When Tl2SBr3Cl3 [Fmm2] is calculated with optPBE-vdW, the conventional cell volume is 1051 Å³ and the number of atoms in the cell is 36.
We ran GFN1-xTB (tight binding) on ordered AlP0.8Sb0.2 [R3m] and found that its unit-cell volume (hexagonal axes, 30 atoms) is 661.2 Å³.
We ran r2SCAN meta-GGA on NdRe2B2 [Fddd] and found that its unit cell volume (Z = 8) is 617.2 Å³ and its volume per atom is 15.43 Å³.
We ran DFT (PBEsol) on ScSbSeTe2 [Imm2] and found that its unit cell volume (Z = 4) is 538.1 Å³.
When CsKSeF6 [P312] is calculated with HSE06 hybrid DFT, the unit cell volume is 206.1 Å³, the number of formula units Z is 1 and the volume per atom is 22.90 Å³.
We ran PET-OMAD-S (machine-learned potential) on Pd3Ag [C2/m] and found that its unit cell volume (Z = 2) is 119.9 Å³ and its volume per atom is 14.99 Å³.
When Sr2MnTeO6 [I4/m] is calculated with HSE06 hybrid DFT (remark: not the ground state), the unit-cell volume is 259.5 Å³ and the number of formula units Z is 2.
We ran r²SCAN+rVV10 on Li2CdCl4 [Pbam] and found that its cell volume V (Z = 2) is 283.5 Å³.